formula	space group	method	result
BO4SrY	Pnma, No. 62	r2SCAN meta-GGA	conduction-band Fröhlich electron–phonon coupling constant 2.62; polaron binding energy E_pol (electron) 164 meV; e⁻ polaron eff. mass 0.96 m_0; hole Fröhlich parameter αh 7.83; averaged LO-phonon energy ELO 60 meV
HfIn3Se8Y3	R-3m, No. 166	r2SCAN+rVV10 and r2SCAN	conduction-band Fröhlich electron–phonon coupling constant 1.68; polaron binding energy E_pol (electron) 34 meV; hole Fröhlich parameter αh 1.06; hole-polaron binding energy Eb 22 meV; effective mass of the hole polaron 0.29 m_0; averaged LO-phonon energy ELO 21 meV
LuPrSe3	Cmcm, No. 63	r2SCAN+rVV10 and r2SCAN	conduction-band Fröhlich electron–phonon coupling constant 1.27; polaron binding energy E_pol (electron) 32 meV; e⁻ polaron eff. mass 0.71 m_0; hole Fröhlich parameter αh 1.29; hole-polaron binding energy Eb 33 meV; effective mass of the hole polaron 0.69 m_0
BaGa2O6Te	C2/c, No. 15	r2SCAN meta-GGA	conduction-band Fröhlich electron–phonon coupling constant 4.83; polaron binding energy E_pol (electron) 305 meV; hole Fröhlich parameter αh 6.27; averaged LO-phonon energy ELO 57 meV
Li7NbO6	R3	r2SCAN meta-GGA	conduction-band Fröhlich electron–phonon coupling constant 5.94; hole Fröhlich parameter αh 4.26; hole-polaron binding energy Eb 378 meV; averaged LO-phonon energy ELO 84 meV
B2Be2CaFNaO6	Cc, No. 9	r2SCAN meta-GGA	conduction-band Fröhlich electron–phonon coupling constant 3.10; polaron binding energy E_pol (electron) 213 meV; e⁻ polaron eff. mass 1.1 m_0; hole Fröhlich parameter αh 9.22; averaged LO-phonon energy ELO 65 meV
AlNNd2O3	I4mm, No. 107	r2SCAN meta-GGA	conduction-band Fröhlich electron–phonon coupling constant 1.26; polaron binding energy E_pol (electron) 87 meV; e⁻ polaron eff. mass 0.44 m_0; hole Fröhlich parameter αh 1.95; hole-polaron binding energy Eb 138 meV; effective mass of the hole polaron 1.2 m_0
InN3Sr3	P6_3/m, No. 176	r2SCAN meta-GGA	conduction-band Fröhlich electron–phonon coupling constant 0.720; polaron binding energy E_pol (electron) 35 meV; e⁻ polaron eff. mass 0.25 m_0; averaged LO-phonon energy ELO 48 meV
Se2TeY2	Immm, No. 71	r2SCAN+rVV10 and r2SCAN	conduction-band Fröhlich electron–phonon coupling constant 1.22; polaron binding energy E_pol (electron) 33 meV; e⁻ polaron eff. mass 0.51 m_0; averaged LO-phonon energy ELO 26 meV
LaN4NbSr2	Pmn2_1, No. 31	r2SCAN meta-GGA	conduction-band Fröhlich electron–phonon coupling constant 1.70; polaron binding energy E_pol (electron) 99 meV; e⁻ polaron eff. mass 1.3 m_0; averaged LO-phonon energy ELO 57 meV
HgMg3O4	Pmn2_1, No. 31	r2SCAN meta-GGA	conduction-band Fröhlich electron–phonon coupling constant 1.27; polaron binding energy E_pol (electron) 80 meV; e⁻ polaron eff. mass 0.42 m_0; hole Fröhlich parameter αh 3.75; hole-polaron binding energy Eb 247 meV; averaged LO-phonon energy ELO 62 meV
Ba2MgSe3	Pnma	r2SCAN+rVV10 and r2SCAN	conduction-band Fröhlich electron–phonon coupling constant 1.84; polaron binding energy E_pol (electron) 43 meV; e⁻ polaron eff. mass 0.65 m_0; hole Fröhlich parameter αh 2.60; hole-polaron binding energy Eb 63 meV; effective mass of the hole polaron 1.7 m_0
Bi2Ca2O5	P-1, No. 2	r2SCAN meta-GGA	conduction-band Fröhlich electron–phonon coupling constant 5.67; hole Fröhlich parameter αh 6.72; averaged LO-phonon energy ELO 47 meV
GaNOZn	Pmc2_1, No. 26	r2SCAN meta-GGA	conduction-band Fröhlich electron–phonon coupling constant 0.591; polaron binding energy E_pol (electron) 43 meV; e⁻ polaron eff. mass 0.19 m_0; hole Fröhlich parameter αh 1.74; hole-polaron binding energy Eb 128 meV; effective mass of the hole polaron 1.6 m_0
SbBO3	Cc	r2SCAN+rVV10 and r2SCAN	conduction-band Fröhlich electron–phonon coupling constant 2.68; polaron binding energy E_pol (electron) 190 meV; e⁻ polaron eff. mass 2.4 m_0; hole Fröhlich parameter αh 2.56; hole-polaron binding energy Eb 178 meV; effective mass of the hole polaron 2.1 m_0
Ag2CaSe4Si	I222, No. 23	r2SCAN+rVV10 and r2SCAN	conduction-band Fröhlich electron–phonon coupling constant 0.998; polaron binding energy E_pol (electron) 19 meV; e⁻ polaron eff. mass 0.26 m_0; hole Fröhlich parameter αh 1.23; hole-polaron binding energy Eb 24 meV; effective mass of the hole polaron 0.41 m_0